Calculated properties

According to r2SCAN+rVV10, monoclinic benzene (C6H6) (No. 14) (pressure: 4 GPa) has a me* of 1.04 mₑ. According to r2SCAN, trigonal ZrTa4Nb (No. 164) has an elastic modulus c11 of 246 GPa, an elastic modulus c12 of 141 GPa, an elastic modulus c13 of 135 GPa, an elastic modulus c33 of 244 GPa, an elastic modulus c44 of 46.4 GPa and an elastic modulus c14 of -7.1 GPa. At the r2SCAN+SOC level, cubic Mn2NbGa (No. 225) shows a spin magnetisation of 1.09 T. According to r2SCAN, tetragonal SrSnTa2O7 (No. 119) has a number of electrons in occupied 5s states per Sn atom of 1.8, a barycentre of the filled part of the Sn 5s band referenced to the valence band edge Ev of -4.88 eV, a number of electrons in occupied 5p states per Sn atom of 0.9, a barycentre of the filled part of the Sn 5p band referenced to the valence band edge Ev of -4.92 eV, a number of electrons in occupied 5d states per Ta atom of 2.3 and a barycentre of the filled part of the Ta 5d band referenced to the valence band edge Ev of -5.76 eV. At the r2SCAN+rVV10, averaged at 300 K level, orthorhombic PbSnS2 (No. 26) shows an average effective mass of holes of 0.54 mₑ. According to r2SCAN, monoclinic Mg3In4Sn (No. 12) has a reflectivity at 450 nm of 86 %, a reflectivity at 550 nm of 86 %, a reflectivity at 633 nm of 86 % and a reflectivity at 650 nm of 86 %. At the r2SCAN+SOC level, orthorhombic tin telluride (No. 62) (remark: The undoped crystal's own electrons and holes change the coefficient by 10 μV/K or more up to 10¹⁸ per cm³ at 300 K, up to 10¹⁹ at 600 K and up to 10²⁰ at 900 K, and the second set's often at heavier doping and lower temperature too. Those values, of which some even have their sign reversed, hang on the gap, and on giving electrons and holes the same relaxation time. r2SCAN usually makes a gap too narrow. HSE06 gives these bands a gap of 0.37 eV) shows an undoped electrical conductivity over relaxation time along the a axis at 600 K of 1.4 ×10¹⁸ per Ω m s, an undoped electrical conductivity over relaxation time along the a axis at 900 K of 5.1 ×10¹⁸ per Ω m s, an intrinsic b-axis conductivity normalised by the relaxation time τ at 300 K of 0.026 ×10¹⁸ per Ω m s, an intrinsic b-axis conductivity normalised by the relaxation time τ at 600 K of 0.58 ×10¹⁸ per Ω m s and an intrinsic b-axis conductivity normalised by the relaxation time τ at 900 K of 2.0 ×10¹⁸ per Ω m s. According to r2SCAN+U, Sr2FeCrO5 (P63/mmc) has a formation energy per atom of -2.46 eV/atom. According to PET-OMat-S (machine-learned potential), tetragonal MgAg2ZrSe4 (No. 82) (keeping the MgAg2TiSe4 lattice) has a G_VRH of 7.48 GPa, an isotropic Young's modulus in the Voigt–Reuss–Hill (VRH) scheme of 21.50 GPa, a stiffness matrix element C11 of 65.23 GPa, a stiffness matrix element C12 of 53.94 GPa, a stiffness matrix element C13 of 53.17 GPa and a stiffness matrix element C33 of 62.07 GPa. At the HSEsol level, orthorhombic LaScO2Se (No. 63) ([100] axis strained uniaxially by +3.6%) shows a theoretical lowest direct band-gap energy E_dir of 2.976 eV. According to r2SCAN, tetragonal TiNb5Ir2 (No. 115) has a superconducting gap parameter Δ of 0.024 meV, a London penetration depth λL of 55 nm, a coherence length in the superconducting state of 2900 nm, an electronic specific heat coefficient γ including electron-phonon enhancement of 14 mJ/(K² mol of formula units), a spin-summed Fermi-level DOS of 0.54 per eV per atom and a plasma energy ħω_p of 4.2 eV. According to r2SCAN+U and HSE06, rhombohedral MgMn2SnO6 (No. 146) has an elastic modulus c11 of 308 GPa, an elastic modulus c12 of 140 GPa, an elastic modulus c13 of 103 GPa, an elastic modulus c33 of 245 GPa, an elastic modulus c44 of 70.0 GPa and an elastic modulus c14 of 10.1 GPa. At the r2SCAN+U level, the (111) surface of Ni2TiO4 (Fd-3m) (ending in half a plane of Ni over 4 O, from the bulk band edges) shows a valence band maximum below the vacuum level of 4.47 eV. At the HSE06, of the electrons alone, at long wavelengths level, tetragonal cerium(IV) germanate (No. 141) shows a refractive index n of 2.102 and a birefringence magnitude of 0.021. According to r2SCAN+rVV10, trigonal W2MoTe6 (No. 156) has an energy above the convex hull of 32 meV per atom, a cohesive energy per atom of 4.35 eV/atom, a density of 8.54 g/cc and an E_form (SOC) of -0.123 eV/atom. At the BLYP level, V4Pd (I4/mmm) shows an average DOS within approximately ±0.2 eV of the Fermi level of 1.292 states/eV per atom.